CaBiTeO$_6$ (P$\bar{3}$1c) / r2SCAN / shear modulus of elasticity: 43.9 GPa / elastic modulus: 114 GPa / Poisson ratio: 0.29 / ρ: 6.08 g cm⁻³ / bulk modulus: 80.1 GPa / A^U: 0.66
MgCdTe2 (Cm) / r²SCAN+rVV10 / shear modulus of elasticity: 13.3 GPa / elastic modulus: 35.9 GPa / Poisson ratio: 0.35 / ρ: 4.79 g cm⁻³ / bulk modulus: 40.5 GPa / A^U: 0.99
YMg$_5$Au$_2$ (Immm) / r2SCAN / shear modulus of elasticity: 23.5 GPa / elastic modulus: 62.3 GPa / Poisson ratio: 0.33 / ρ: 5.77 g cm⁻³ / bulk modulus: 58.6 GPa / A^U: 4.1
Sc$_3$Te$_2$S$_2$ (C2/m) / r²SCAN+rVV10 / shear modulus of elasticity: 38 GPa / elastic modulus: 95 GPa
Ba$_4$SrHf$_5$O$_{15}$ (R$\bar{3}$m) / r2SCAN / shear modulus of elasticity: 108 GPa / elastic modulus: 268 GPa
RbHB$_2$P$_2$O$_9$ (P2$_1$/c) / r2SCAN / shear modulus of elasticity: 29.7 GPa / elastic modulus: 70.4 GPa / Poisson ratio: 0.18 / ρ: 2.88 g cm⁻³ / bulk modulus: 36.8 GPa / A^U: 0.72; vs observed: RbHB2P2O9 (monoclinic): density 2.887 g/cm³ (calculated from X-ray cell)
ScGeSb (P4/nmm) / r²SCAN+rVV10 / shear modulus of elasticity: 59 GPa / elastic modulus: 144 GPa
TiVRhAl (F$\bar{4}$3m) / r2SCAN / shear modulus of elasticity: 107 GPa / elastic modulus: 266 GPa / Poisson ratio: 0.24 / ρ: 6.54 g cm⁻³ / bulk modulus: 173 GPa / A^U: 0.16
Mg$_{14}$TiVO$_{16}$ (Pmmm) / r²SCAN+U / shear modulus of elasticity: 129 GPa / elastic modulus: 307 GPa / Poisson ratio: 0.19 / ρ: 3.80 g cm⁻³ / bulk modulus: 168 GPa / A^U: 0.04
La$_2$BiSe (R$\bar{3}$m) / r²SCAN+rVV10 / shear modulus of elasticity: 34.3 GPa / elastic modulus: 87.0 GPa / Poisson ratio: 0.27 / ρ: 7.32 g cm⁻³ / bulk modulus: 62.8 GPa / A^U: 2.0
P2O5 (P321) / r2SCAN / shear modulus of elasticity: 102 GPa / elastic modulus: 246 GPa; vs observed: P2O5 (amorphous): shear modulus 12.1 GPa, Young's modulus 31.4 GPa
La6N2Se3S (C2/m) / r2SCAN / shear modulus of elasticity: 46.0 GPa / elastic modulus: 117 GPa / Poisson ratio: 0.28 / ρ: 6.41 g cm⁻³ / bulk modulus: 87.0 GPa / A^U: 0.76